Computed values

crystal	space group	method	g(EF) [per eV per atom]
Nb4GaC2 (niobium gallium carbide)	No. 63	r2SCAN	0.42
CaAlAs (calcium aluminum arsenide)	No. 63	r2SCAN	0.055
Cu5AuZn6 intermetallic	No. 65	r2SCAN	0.24
Sr3ThTe7 (strontium thorium telluride)	No. 44	r2SCAN+rVV10	0.27
CaAgSi2 (calcium silver silicide)	No. 63	r2SCAN	0.22
Mn2Am2O7 (manganese americium oxide)	No. 227	r2SCAN+U	0.44
PdAu6Zn8 intermetallic	No. 148	r2SCAN	0.31
Mg8Ir intermetallic	No. 139	r2SCAN	0.33
Y2MgRu5Si2 (yttrium magnesium ruthenium silicide)	No. 127	r2SCAN	0.82
Ba7PdBi2O2	I4/mmm	r2SCAN+rVV10	0.41
ErHg2 intermetallic	No. 191	r2SCAN	0.49
Ni2Al5	C2/c	r2SCAN	0.27
F2O2Ru	No. 92	r2SCAN	0.35
Pt2CuAu6 intermetallic	No. 12	r2SCAN	0.35
La2PdSi3 (lanthanum palladium silicide)	No. 44	r2SCAN	0.38
Sr2AuSi2	C2/m	r2SCAN	0.42
BaGa2 intermetallic	No. 74	r2SCAN	0.15
Sc3ZnIn intermetallic	No. 63	r2SCAN	0.52
Y6Co2Ir intermetallic	No. 12	r2SCAN	0.62
ScTiRh2	P4/mmm	r2SCAN	0.69
Ba4Ag2Au intermetallic	No. 12	r2SCAN	0.76
RuSbTe	No. 31	r2SCAN	0.48
La5Pt2 intermetallic	No. 15	r2SCAN	1.09
Ti6VSn intermetallic	No. 38	r2SCAN	0.89
Mg4PdAg2Au intermetallic	No. 166	r2SCAN	0.26
Ti2NiPd	Pm	r2SCAN	0.86
La2Rh5Zn2Bi intermetallic	No. 127	r2SCAN	0.37
AgInBr5 (silver indium bromide)	No. 15	r2SCAN+rVV10	0.13
BaLaRh2N2 (barium lanthanum rhodium nitride)	No. 115	r2SCAN	0.33
Pd5Sn	C2/m	r2SCAN	0.55
Li4RhIrGa2 intermetallic	No. 115	r2SCAN	0.29
IrB3 (iridium boride)	No. 194	r2SCAN	0.41